Simulation summary

Within PBE, zincite (zinc monoxide) is found to have a cell volume V of 49.69 Å³ and a number of formula units Z of 2. Li<sub>4</sub>NbS<sub>2</sub>Cl<sub>3</sub> in P-6m2, no. 187 was studied in r2SCAN+rVV10, where its unit cell volume equals 315.4 Å³ and its number of formula units Z equals 2. In<sub>3</sub>AlGaN<sub>2</sub>As<sub>3</sub> in Cm, no. 8 was studied in PBE, where its unit cell volume equals 415.6 Å³ and its number of formula units Z equals 2. Within PBEsol, L10 NiFe in P4/mmm, no. 123 is found to have a unit cell volume of 21.53 Å³ and a number of formula units Z of 1. Within r2SCAN, NbNi<sub>5</sub>Pt<sub>2</sub> in Pbam, no. 55 is found to have a cell volume of 201.6 Å³, a number of formula units Z of 2 and a volume per atom of 12.60 Å³. Within PET-OMat-S (machine-learned potential), La<sub>2</sub>Co<sub>2</sub>NiPt in Imm2, no. 44 is found to have a volume of the unit cell of 241.5 Å³ and a number of formula units Z of 2. Within r2SCAN, CaMnHf<sub>2</sub>Se<sub>6</sub> in P-31m, no. 162 is found to have a unit cell volume (Z = 1) of 261.3 Å³. Ba3SrTaNbO9 in P3m1 was studied in PBEsol, where its unit-cell volume equals 231.2 Å³ and its number of atoms in the cell equals 15. Within SevenNet-l3i5 (machine-learned potential), ZrNb<sub>2</sub>Mo<sub>3</sub>Co<sub>7</sub> in R3m, no. 160 is found to have a unit-cell volume (hexagonal axes, Z = 3) of 523.2 Å³ and a volume per atom of 13.42 Å³. Within SevenNet-0 (machine-learned potential), HfSi<sub>2</sub>C<sub>3</sub> in P6<sub>3</sub>mc, no. 186 is found to have a cell volume V of 145.4 Å³ and a number of formula units Z of 2. Within rev-vdW-DF2, Th<sub>2</sub>Pd in I4/mcm, no. 140 is found to have a conventional cell volume of 314.6 Å³, a number of atoms in the cell of 12 and a volume per atom of 26.22 Å³. Within r2SCAN, CaCSbF in C2/m, no. 12 is found to have a cell volume V (16 atoms) of 337.6 Å³ and a volume per atom of 21.10 Å³. Al4PSbAs2 in I-4 was studied in MACE-MPA-0 (machine-learned potential), where its conventional cell volume (16 atoms) equals 383.0 Å³ and its volume per atom equals 23.94 Å³. NbNi2Rh3Al2 in P3m1 was studied in PET-OMat-S (machine-learned potential), where its unit-cell volume equals 113.7 Å³, its number of formula units Z equals 1 and its volume per atom equals 14.22 Å³. Within r2SCAN, Nb<sub>2</sub>GaAl<sub>3</sub> in R-3m, no. 166 is found to have a cell volume (hexagonal axes) of 280.7 Å³ and a number of atoms in the cell of 18. Within r2SCAN, InAl2As3 in Imm2 is found to have a unit-cell volume of 294.5 Å³ and a number of atoms in the cell of 12. TaIr2 in Fd-3m was studied in r2SCAN+rVV10, where its volume of the conventional unit cell (Z = 8) equals 377.3 Å³ and its volume per atom equals 15.72 Å³. RuB (ruthenium monoboride) in P-6m2, no. 187 was studied in LDA, where its volume of the conventional unit cell equals 19.61 Å³ and its number of formula units Z equals 1. Within r2SCAN, ScTiN in F-43m, no. 216 is found to have a volume of the unit cell (Z = 16) of 682.6 Å³ and a volume per atom of 14.22 Å³. Within BEEF-vdW, TiTaCo<sub>4</sub>Pt<sub>2</sub> in Pmm2, no. 25 is found to have a unit cell volume of 106.7 Å³ and a number of atoms in the cell of 8. Tl<sub>4</sub>TiO<sub>4</sub> in P2<sub>1</sub>/c, no. 14 was studied in r2SCAN, where its unit cell volume equals 858.2 Å³ and its number of atoms in the cell equals 36. Mn4Co4CN in P4/mmm was studied in LDA (remark: doubtful), where its conventional cell volume equals 95.82 Å³ and its number of atoms in the cell equals 10. Within r2SCAN+rVV10, Ti<sub>3</sub>AuSb<sub>5</sub> in Pnma, no. 62 is found to have a unit cell volume (Z = 4) of 755.3 Å³ and a volume per atom of 20.98 Å³. BaSrPb<sub>2</sub>O<sub>6</sub> in Imm2, no. 44 was studied in PBEsol+D3(BJ), where its unit cell volume equals 305.5 Å³ and its number of formula units Z equals 2.